First-principles data

Q: What does r2SCAN with HSE06 band edges give for a Sc interstitial in wolframite-type scandium niobate (space group P2/c, monoclinic) (defect formation energy minimized over growth conditions)?
A: The formation energy with Fermi level in mid gap is -0.36 eV.

Q: What does HSE06 give for the (1̄11) surface of C₁₈H₂₀N₄NiO₆ (space group P1̄, triclinic) (top layer 2 H, then 2 H and HO, from the bulk band edges)?
A: The surface electron affinity is 1.25 eV.